According to r2SCAN+rVV10, PbTiSnO6 [P-1] has a net moment of 0.00 μB/formula unit.

According to DFT-PBEsol, IrCo [Pnma] has a net moment of 1.28 μB/formula unit.

According to WC, corundum-type manganese sesquioxide has a net moment of 0.00 μB/formula unit.

At the BEEF-vdW level, UCoSb [F-43m] (remark: doubtful; another spin order may be lower) shows a net moment of 2.00 μB/formula unit.

According to r2SCAN+rVV10, Sn31MoSe32 [Cm] has a net moment of 0.00 μB/formula unit.

According to PBE0, A15 Nb3Pb has a net moment of 0.71 μB/formula unit.

At the DFT-r2SCAN level, Ru5CoNi2 [I4/mmm] (remark: another spin order may be lower) shows a net moment of 2.32 μB/formula unit.

At the DFT-r2SCAN level, Li2IrIn [F-43m] shows a net moment of 0.00 μB/formula unit.

According to vdW-DF-cx, ScAsSe3 [R3m] has a net moment of 0.00 μB/formula unit.

According to LAK, Fe3PtNi2 [P4/mmm] (remark: another spin order may be lower) has a net moment of 11.08 μB/formula unit.

According to rev-vdW-DF2, FeSe (iron(II) selenide) [P6_3/mmc] (remark: other calculations of this phase find no net moment) has a net moment of 1.88 μB/formula unit.

At the DFT-r2SCAN level, V2Zn3 [I4/mmm] shows a net moment of 0.00 μB/formula unit.